DFT results

- SrZnO (space group P4/nmm): r2SCAN meta-GGA unit cell volume 1279 Å³, number of formula units Z 26, volume per atom 16.40 Å³
- Sn2SiGeO8 (space group Pmmm, no. 47): r2SCAN meta-GGA unit cell volume (12 atoms) 125.1 Å³